Crystal	Symmetry	Theory	Remark	Result
CuGaI4	C2/m	LDA	-	cell volume 357.8 Å³; number of atoms in the cell 12; volume per atom 29.82 Å³
Be6CdHgS8	F-43m	HSE06	-	volume of the unit cell 1080 Å³; number of formula units Z 4
orthorhombic NaBF4	-	LDA	-	unit cell volume 253.5 Å³; number of atoms in the cell 24; volume per atom 10.56 Å³
K3Y15Sn4Se14	P-1	r²SCAN	-	unit-cell volume 977.8 Å³; number of formula units Z 1; volume per atom 27.16 Å³
AgNbTeO6	P-31c	r²SCAN	-	unit cell volume 246.2 Å³; number of formula units Z 2
Zr2O	P-3m1	r²SCAN	-	unit cell volume 48.27 Å³; number of formula units Z 1
Ga4Te3Se	P3m1	HSE06+D3(BJ)	-	unit cell volume 220.0 Å³; number of atoms in the cell 8
Ge2SiC	P3m1	LDA	-	unit cell volume 62.23 Å³; number of formula units Z 1
CsIBrF	I4/mmm	HSE06	-	unit cell volume (Z = 4) 592.6 Å³
orthorhombic YMnO3	-	r²SCAN+U	-	volume of the unit cell (20 atoms) 227.6 Å³
Ga2Sn4BiAs	Aem2	HSE06	-	volume of the conventional unit cell (Z = 4) 1008 Å³
Sr2LaRuO6	R-3	MACE-MPA-0 (machine-learned potential)	not the ground state	cell volume (hexagonal axes, 30 atoms) 453.6 Å³; volume per atom 15.12 Å³